First-principles data

Au2O3 (No. 43) / r2SCAN meta-GGA / energy of formation: -0.14 eV/atom; vs measured: formation enthalpy = -13 kJ/mol
zinc-blende SnC (No. 216), (110)-oriented surface, 10.8 Å film, hydrogen-capped / r2SCAN meta-GGA / distance between the film's outermost nuclei other than H: 8.918 Å / shortest distance between two atoms other than H: 2.164 Å
Li8Sr2Ga9 (No. 146) / r2SCAN meta-GGA / density: 4.12 g/cm³ / energy above competing phases: 59 meV/atom / states at Fermi level: 0.35 per eV per atom
ScSb3SeTe5, two-dimensional structure / HSE06 hybrid DFT (remark: doubtful) / electron affinity: 3.97 eV
Ra2SrI6 (No. 189) / r²SCAN+rVV10 / volume: 41.4 Å³/atom
AuAg2Sn (P3m1) / SCAN (remark: doubtful: it includes the strain energy of another functional's geometry) / energy of formation: 0.10 eV/atom
K4HfSe4 (P-43m) / HSE06 hybrid DFT / net moment: 0.00 μB/atom
Li2HgSe2 (C2/m) / r²SCAN+rVV10 (remark: without LO-TO splitting) / top optical phonon: 382 cm-1
sulvanite-type Cu3TaSe4 (No. 215) / HSE06 hybrid DFT / calculated least direct gap: 3.02 eV
GaAs / r2SCAN meta-GGA / electronic permittivity by r2SCAN: 11.63; vs measured: electronic permittivity = 10.9 (cubic)
antifluorite Mg2Sn, +3% biaxial strain in the (001) plane / optB88-vdW / lowest optical phonon at the zone centre (negative if imaginary): 180.7 cm⁻¹
ordered Zn0.5Hg0.5S (No. 156) / DFT-LDA / hole mass (harmonic mean over directions): 0.174 m_e
CaSn2F6 (Cmc21) / a switching path (energies and Berry phases in r²SCAN+rVV10) / ideal switching field: 44.3 MV/cm
Ti3AlC (No. 221) / PET-OMat-S (machine-learned potential) / lowest optical phonon at the zone centre (negative if imaginary): 225.9 cm⁻¹
KIn4 (No. 139) / r2SCAN meta-GGA / volume: 30.0 Å³/atom
Tl4NdTe5 (R-3m) / r2SCAN meta-GGA / energy of formation: -0.63 eV/atom
InAl2P2As (No. 156) / PET-MAD-S 1.6 (machine-learned potential) / shear modulus (Hill average): 36.79 GPa / Young's modulus (Hill average): 93.92 GPa / elastic constant C11: 123.0 GPa / elastic constant C12: 44.51 GPa / elastic constant C13: 38.08 GPa / elastic constant C33: 143.2 GPa
CsCuCd2Te3 (Ama2) / r²SCAN+rVV10 / density: 5.59 g/cm³ / energy above competing phases: 71 meV/atom / cohesive energy: 2.72 eV/atom
Tl2TiS3 (No. 63) / r²SCAN+rVV10 / density: 5.98 g/cm³ / energy above competing phases: 21 meV/atom / cohesive energy: 4.12 eV/atom
ordered Li2Se0.5S0.5 (No. 123) / PET-OMAD-S (machine-learned potential) / bulk modulus: 38 GPa
K2InGaTe4 (No. 82) / r2SCAN meta-GGA / density: 4.16 g/cm³ / energy above competing phases: 45 meV/atom / cohesive energy: 2.83 eV/atom
PdF4 (No. 139) / r2SCAN meta-GGA / density: 4.82 g/cm³ / energy above competing phases: 151 meV/atom / cohesive energy: 2.73 eV/atom / states at Fermi level: 0.73 per eV per atom
NiMn2Se4 (No. 227) / r2SCAN meta-GGA / largest atomic moment: 3.78 μB / magnetisation: 0.50 T / size of the spin polarisation at Fermi level: 95 %
NdHg (Pm-3m) / r2SCAN meta-GGA / density: 10.34 g/cm³ / energy above competing phases: -39 meV/atom / states at Fermi level: 1.10 per eV per atom
KCa2YO4 (No. 8) / r²SCAN+rVV10 / density: 3.88 g/cm³ / cohesive energy: 5.76 eV/atom
W2MoS5Se (No. 8), two-dimensional structure, 2 layers / r²SCAN+D3(BJ) / cleavage energy: 0.47 J/m2
Ba2InBSe5 (No. 10) / DFT (PBE) / density: 4.57 g/cm³ / energy above competing phases: 59 meV/atom / cohesive energy: 3.93 eV/atom
antiperovskite Sr3NSb / PET-OMAD-S (machine-learned potential) / lowest optical phonon at the zone centre (negative if imaginary): 77.84 cm⁻¹ / mean lattice thermal conductivity at 300 K: 2.122 W/(m K) / mean lattice thermal conductivity at 300 K with a single isotope of each element: 2.127 W/(m K)
ordered In0.5Al0.5N (No. 160), +1% biaxial strain in the (0001) plane / PBE0@PBE / calculated smallest direct gap: 2.533 eV; vs measured: In0.5Al0.5N (alloy, wurtzite, P63mc): optical gap = 2.56 eV (film, sputtered on sapphire, degenerate n-type 10^20-10^21 cm-3, Burstein-Moss shifted)
Pb2ZrSnO6 (No. 99) / GLLB-SC / hole mass (harmonic mean over directions): 0.760 m_e
CsScCl3 (No. 194) / r²SCAN+rVV10 / density: 3.38 g/cm³ / energy above competing phases: 4 meV/atom / cohesive energy: 4.16 eV/atom / states at Fermi level: 0.24 per eV per atom
Ta2Re3 (No. 166) / PBE+rVV10L / density of states within about 0.2 eV of the Fermi level: 0.640 states/eV per atom